Computed values

* TiFe (Pm-3m), (110) surface: r2SCAN (remark: on (110), with the saddle 0.69 eV below the gas) r2SCAN H2O(g) dissociative chemisorption barrier 0.00 eV
* Sr3GaGe3 (C2/m), (20-1) surface: r2SCAN (remark: on (20−1), with the saddle 0.56 eV below the gas) r2SCAN H2O(g) dissociative chemisorption barrier 0.00 eV
* (210)-oriented NiPdTe surface (Pnma, orthorhombic): r2SCAN (remark: on (210), O next to Ni, H to Ni and Pd) r2SCAN H2O(g) dissociative chemisorption barrier 0.98 eV, DFT-r2SCAN reaction barrier for H2O dissociation from the adsorbed molecular precursor 1.30 eV, transition-state (TS) energy for H2O splitting at the r2SCAN level 0.98 eV, r2SCAN energy of H2O fragments coadsorbed on neighboring sites 0.57 eV
* Hf2TiSi2 (P4/mbm), (201) surface: r2SCAN (remark: on (201), with the saddle 0.64 eV below the gas) r2SCAN H2O(g) dissociative chemisorption barrier 0.00 eV